{"compound": "IrNiTa4", "space_group": "I422, no. 97", "method": "DFT-r2SCAN", "electrons per atom (filled shells, Ta 5d)": 4.0, "band centre from the Fermi level (filled shells, Ta 5d) [eV]": -2.29, "electrons per atom (filled shells, Ni 3d)": 8.7, "band centre from the Fermi level (filled shells, Ni 3d) [eV]": -2.62, "electrons per atom (filled shells, Ir 5d)": 7.8, "band centre from the Fermi level (filled shells, Ir 5d) [eV]": -4.17}
{"compound": "MgRh5Zr4", "space_group": "P4/mmm, no. 123", "method": "SevenNet-0 (machine-learned potential)", "remark": "doubtful: it relaxed to a cell whose proportions differ from the given one's by over 8%", "elastic constant C44 [GPa]": 42.37, "Poisson's ratio (Hill average)": 0.406, "longitudinal speed of sound in a polycrystal [km/s]": 4.474, "transverse speed of sound in a polycrystal [km/s]": 1.780, "elastic Debye temperature [K]": 229.6}
{"compound": "ordered Mn2Ge0.5Si0.5", "space_group": "P2/m, no. 10", "method": "DFT-r2SCAN", "volume [Å³ per atom]": 13.6}
{"compound": "Rh2Th", "space_group": "P6_3/mmc, no. 194", "method": "DFT-r2SCAN", "highest mode slope [cm-1/GPa]": 2.5, "highest mode Gruneisen parameter": 2.60, "least Gruneisen parameter of modes from 50 cm-1": 0.7, "bulk modulus [GPa]": 155}